With r²SCAN+rVV10, we obtain for ReSTe [R3m] a volume of the unit cell (hexagonal axes) of 188.9 Å³ and a number of formula units Z of 3. Calculations on Tl2HgTe4 [I-42d] with r²SCAN+rVV10 yield a volume of the unit cell of 1079 Å³ and a number of formula units Z of 4. With HSE12s, we obtain for anti-K2NiF4-type Ca4As2O a volume of the unit cell (Z = 2) of 317.2 Å³ and a volume per atom of 22.66 Å³. Calculations on the lanthanum zinc hafnium oxide La2ZnHfO6 [Fm-3m] with PBEsol yield a volume of the unit cell of 515.9 Å³, a number of atoms in the cell of 40 and a volume per atom of 12.90 Å³. With AM05, we obtain for SbTe3 [R3m] a volume of the unit cell (hexagonal axes) of 369.1 Å³, a number of atoms in the cell of 12 and a volume per atom of 30.76 Å³. Calculations on Ba8Sr8PbTi15O48 [Imm2] with r²SCANh yield a volume of the unit cell (160 atoms) of 2003 Å³. With PBE, we obtain for the tantalum iron boride Ta7Fe6B8 [P6/m] a volume of the unit cell (Z = 1) of 226.6 Å³. With r2SCAN, we obtain for Sr3Au4Zn4 intermetallic [Immm] a volume of the unit cell (Z = 2) of 514.4 Å³. With LDA, we obtain for P2O2Te [I4/mmm] a volume of the unit cell of 135.9 Å³ and a number of formula units Z of 2. With SevenNet-l3i5 (machine-learned potential), we obtain for Cu2ZnSiTe4 [Fmm2] a volume of the unit cell of 869.0 Å³, a number of formula units Z of 4 and a volume per atom of 27.16 Å³. Calculations on PtNi2Al [I-4m2] with HSE06 (remark: doubtful) yield a volume of the unit cell (Z = 2) of 101.5 Å³ and a volume per atom of 12.69 Å³. Calculations on Be2PH [R-3m] with r2SCAN yield a volume of the unit cell (hexagonal axes, Z = 3) of 145.0 Å³ and a volume per atom of 12.08 Å³. Calculations on the sodium bismuth titanium oxide NaBiTi2O6 [Imm2] with MACE-MPA-0 (machine-learned potential) yield a volume of the unit cell of 236.8 Å³, a number of formula units Z of 2 and a volume per atom of 11.84 Å³. Calculations on GaAs [R-3m] with PBEsol yield a volume of the unit cell (hexagonal axes, 12 atoms) of 276.3 Å³ and a volume per atom of 23.02 Å³. With r²SCAN+U, we obtain for K3CeCl6 [R-3] a volume of the unit cell (hexagonal axes) of 2134 Å³, a number of formula units Z of 6 and a volume per atom of 35.56 Å³. Calculations on the lead aluminum bismuth oxide Pb2AlBiO6 [I4/m] with OFR2 yield a volume of the unit cell of 255.8 Å³ and a number of atoms in the cell of 20. With rigid-ion Morse (force field), we obtain for the magnesium oxide MgO [R-3m] a volume of the unit cell (hexagonal axes, 48 atoms) of 461.0 Å³ and a volume per atom of 9.604 Å³. With r²SCAN+rVV10, we obtain for the barium phosphide Ba2P [Fm-3m] a volume of the unit cell (Z = 4) of 446.0 Å³. With r2SCAN, we obtain for Zr5Rh6In intermetallic [Immm] a volume of the unit cell (Z = 2) of 420.5 Å³. With PET-MAD-S 1.6 (machine-learned potential), we obtain for the strontium gold arsenide Sr2AuAs [R3m] a volume of the unit cell (hexagonal axes, 12 atoms) of 395.1 Å³. With r2SCAN, we obtain for the niobium manganese aluminum silicide Nb4MnAlSi2 [I4/mcm] a volume of the unit cell of 500.8 Å³ and a number of atoms in the cell of 32. With TM, we obtain for YCuAu2 [P4/mmm] a volume of the unit cell of 74.16 Å³ and a number of atoms in the cell of 4. With PBEsol, we obtain for WC-type HfS a volume of the unit cell (2 atoms) of 33.18 Å³. Calculations on the tin lead silicide Sn2PbSi5 [Pm] with PBE yield a volume of the unit cell of 210.1 Å³ and a number of formula units Z of 1. Calculations on K2CoF2Br2 [C2/m] with CHGNet 0.3.0 (machine-learned potential) yield a volume of the unit cell (Z = 2) of 328.8 Å³. With PBE, we obtain for the holmium iron nickel silicide HoFe4Ni5Si4 [I4/mcm] a volume of the unit cell (56 atoms) of 691.0 Å³ and a volume per atom of 12.34 Å³. Calculations on the silver molybdenum bromide Ag3MoBr8 [C222] with r²SCAN+U+rVV10 yield a volume of the unit cell of 663.1 Å³ and a number of atoms in the cell of 24. With HSE06, we obtain for the gadolinium scandium carbide Gd3ScC [Pm-3m] a volume of the unit cell (Z = 1) of 131.5 Å³. With r2SCAN, we obtain for AgIn2AsTe2 [I-4m2] a volume of the unit cell (12 atoms) of 385.4 Å³ and a volume per atom of 32.12 Å³. Calculations on Ca4Se3 [Pm-3m] with optB86b-vdW yield a volume of the unit cell of 201.4 Å³ and a number of formula units Z of 1. Calculations on Sr3Ca3C6S2 [P21] with BEEF-vdW yield a volume of the unit cell of 555.0 Å³, a number of formula units Z of 2 and a volume per atom of 19.82 Å³. Calculations on F [P63/m] with HSE06+D3 (remark: doubtful: two programs disagree under rVV10) yield a volume of the unit cell (12 atoms) of 210.6 Å³ and a volume per atom of 17.55 Å³.